First-principles data

We ran r2SCAN+rVV10 on hexagonal Dy$_{6}$FeTe$_{2}$ (dysprosium iron telluride) [P$\bar{6}$2m] and found that its plasma frequency is 1.64 eV, its Fermi velocity v$_{F}$ (rms) is 1.89 ×10⁵ m/s, its λ × ρ$_{0}$ is 41.3 ×10⁻¹⁶ Ω m², its plasma frequency along the direction where it is lowest is 1.24 eV, its highest plasma frequency ω$_{p}$ in any direction is 2.23 eV and its electrical resistivity times electron mean free path (ρ·λ) for transport along the best axis is 23.0 ×10⁻¹⁶ Ω m².
When BaIrGe2 [Cmcm] is calculated with r²SCAN, the plasma frequency is 3.81 eV, the Fermi velocity v$_{F}$ (rms) is 4.96 ×10⁵ m/s, the λ × ρ$_{0}$ is 17.6 ×10⁻¹⁶ Ω m², the plasma frequency along the direction where it is lowest is 2.17 eV, the highest plasma frequency ω$_{p}$ in any direction is 5.23 eV and the electrical resistivity times electron mean free path (ρ·λ) for transport along the best axis is 9.41 ×10⁻¹⁶ Ω m².
We ran r²SCAN on Sr2PtInO6 [P21/c] and found that its plasma frequency is 0.96 eV, its Fermi velocity v$_{F}$ (rms) is 0.92 ×10⁵ m/s, its λ × ρ$_{0}$ is 55.7 ×10⁻¹⁶ Ω m², its plasma frequency along the direction where it is lowest is 0.88 eV, its highest plasma frequency ω$_{p}$ in any direction is 1.06 eV and its electrical resistivity times electron mean free path (ρ·λ) for transport along the best axis is 46.0 ×10⁻¹⁶ Ω m².
We ran r²SCAN on monoclinic Sr$_{3}$Ir$_{2}$Ge$_{4}$ (strontium iridium germanide) [C2/m] and found that its plasma frequency is 3.41 eV, its Fermi velocity v$_{F}$ (rms) is 5.24 ×10⁵ m/s, its λ × ρ$_{0}$ is 24.6 ×10⁻¹⁶ Ω m², its plasma frequency along the direction where it is lowest is 1.19 eV, its highest plasma frequency ω$_{p}$ in any direction is 4.76 eV and its electrical resistivity times electron mean free path (ρ·λ) for transport along the best axis is 14.0 ×10⁻¹⁶ Ω m².
We ran r2SCAN+rVV10 on tetragonal NdScSb (neodymium scandium antimonide) [I4/mmm] and found that its plasma frequency is 1.98 eV, its Fermi velocity v$_{F}$ (rms) is 2.11 ×10⁵ m/s, its λ × ρ$_{0}$ is 30.2 ×10⁻¹⁶ Ω m², its plasma frequency along the direction where it is lowest is 1.11 eV, its highest plasma frequency ω$_{p}$ in any direction is 2.29 eV and its electrical resistivity times electron mean free path (ρ·λ) for transport along the best axis is 23.3 ×10⁻¹⁶ Ω m².
When tetragonal BaLa$_{3}$ intermetallic [P4/mmm] is calculated with r²SCAN, the plasma frequency is 2.41 eV, the Fermi velocity v$_{F}$ (rms) is 3.16 ×10⁵ m/s, the λ × ρ$_{0}$ is 29.0 ×10⁻¹⁶ Ω m², the plasma frequency along the direction where it is lowest is 1.91 eV, the highest plasma frequency ω$_{p}$ in any direction is 2.62 eV and the electrical resistivity times electron mean free path (ρ·λ) for transport along the best axis is 25.6 ×10⁻¹⁶ Ω m².
We ran r2SCAN+rVV10 on monoclinic Y$_{4}$GeSb$_{2}$Se [P2/m] and found that its plasma frequency is 2.01 eV, its Fermi velocity v$_{F}$ (rms) is 5.67 ×10⁵ m/s, its λ × ρ$_{0}$ is 72.1 ×10⁻¹⁶ Ω m², its plasma frequency along the direction where it is lowest is 1.86 eV, its highest plasma frequency ω$_{p}$ in any direction is 2.27 eV and its electrical resistivity times electron mean free path (ρ·λ) for transport along the best axis is 63.1 ×10⁻¹⁶ Ω m².
We ran r²SCAN on orthorhombic Fe$_{2}$CoAl intermetallic [Pmmm] and found that its plasma frequency is 5.32 eV, its Fermi velocity v$_{F}$ (rms) is 4.58 ×10⁵ m/s, its λ × ρ$_{0}$ is 9.56 ×10⁻¹⁶ Ω m², its plasma frequency along the direction where it is lowest is 5.22 eV, its highest plasma frequency ω$_{p}$ in any direction is 5.48 eV and its electrical resistivity times electron mean free path (ρ·λ) for transport along the best axis is 9.30 ×10⁻¹⁶ Ω m².
When orthorhombic V$_{12}$Ga$_{3}$Ge (vanadium gallium germanide) [Pmmm] is calculated with r²SCAN, the plasma frequency is 2.94 eV, the Fermi velocity v$_{F}$ (rms) is 2.05 ×10⁵ m/s, the λ × ρ$_{0}$ is 12.5 ×10⁻¹⁶ Ω m², the plasma frequency along the direction where it is lowest is 2.86 eV, the highest plasma frequency ω$_{p}$ in any direction is 3.01 eV and the electrical resistivity times electron mean free path (ρ·λ) for transport along the best axis is 11.9 ×10⁻¹⁶ Ω m².
We ran r²SCAN on Y3Co2 [Cmmm] and found that its plasma frequency is 1.67 eV, its Fermi velocity v$_{F}$ (rms) is 2.39 ×10⁵ m/s, its λ × ρ$_{0}$ is 46.7 ×10⁻¹⁶ Ω m², its plasma frequency along the direction where it is lowest is 1.45 eV, its highest plasma frequency ω$_{p}$ in any direction is 1.95 eV and its electrical resistivity times electron mean free path (ρ·λ) for transport along the best axis is 37.7 ×10⁻¹⁶ Ω m².
We ran r²SCAN on tetragonal Sc$_{3}$Pt$_{4}$Al intermetallic [P4/mmm] and found that its plasma frequency is 5.92 eV, its Fermi velocity v$_{F}$ (rms) is 7.14 ×10⁵ m/s, its λ × ρ$_{0}$ is 10.5 ×10⁻¹⁶ Ω m², its plasma frequency along the direction where it is lowest is 4.32 eV, its highest plasma frequency ω$_{p}$ in any direction is 6.57 eV and its electrical resistivity times electron mean free path (ρ·λ) for transport along the best axis is 8.85 ×10⁻¹⁶ Ω m².
When tetragonal YbNi$_{4}$As$_{2}$ (ytterbium nickel arsenide) [P4$_{2}$/mnm] is calculated with r²SCAN, the plasma frequency is 3.00 eV, the Fermi velocity v$_{F}$ (rms) is 2.31 ×10⁵ m/s, the λ × ρ$_{0}$ is 14.1 ×10⁻¹⁶ Ω m², the plasma frequency along the direction where it is lowest is 2.80 eV, the highest plasma frequency ω$_{p}$ in any direction is 3.35 eV and the electrical resistivity times electron mean free path (ρ·λ) for transport along the best axis is 12.1 ×10⁻¹⁶ Ω m².
When monoclinic Ni$_{2}$Pt$_{8}$Au intermetallic [C2/m] is calculated with r²SCAN, the plasma frequency is 3.92 eV, the Fermi velocity v$_{F}$ (rms) is 3.27 ×10⁵ m/s, the λ × ρ$_{0}$ is 12.4 ×10⁻¹⁶ Ω m², the plasma frequency along the direction where it is lowest is 3.78 eV, the highest plasma frequency ω$_{p}$ in any direction is 4.05 eV and the electrical resistivity times electron mean free path (ρ·λ) for transport along the best axis is 10.9 ×10⁻¹⁶ Ω m².
When monoclinic Ca$_{2}$Mg$_{3}$Zn$_{4}$ intermetallic [C2/m] is calculated with r²SCAN, the plasma frequency is 5.08 eV, the Fermi velocity v$_{F}$ (rms) is 6.70 ×10⁵ m/s, the λ × ρ$_{0}$ is 13.7 ×10⁻¹⁶ Ω m², the plasma frequency along the direction where it is lowest is 4.54 eV, the highest plasma frequency ω$_{p}$ in any direction is 5.70 eV and the electrical resistivity times electron mean free path (ρ·λ) for transport along the best axis is 11.5 ×10⁻¹⁶ Ω m².
We ran r2SCAN+rVV10 on Na3Tl2NbSe6 [C2/m] and found that its plasma frequency is 1.90 eV, its Fermi velocity v$_{F}$ (rms) is 4.81 ×10⁵ m/s, its λ × ρ$_{0}$ is 69.2 ×10⁻¹⁶ Ω m², its plasma frequency along the direction where it is lowest is 0.27 eV, its highest plasma frequency ω$_{p}$ in any direction is 2.39 eV and its electrical resistivity times electron mean free path (ρ·λ) for transport along the best axis is 44.1 ×10⁻¹⁶ Ω m².
When InSn [P21/m] is calculated with r²SCAN, the plasma frequency is 8.57 eV, the Fermi velocity v$_{F}$ (rms) is 12.8 ×10⁵ m/s, the λ × ρ$_{0}$ is 9.08 ×10⁻¹⁶ Ω m², the plasma frequency along the direction where it is lowest is 7.94 eV, the highest plasma frequency ω$_{p}$ in any direction is 8.93 eV and the electrical resistivity times electron mean free path (ρ·λ) for transport along the best axis is 8.48 ×10⁻¹⁶ Ω m².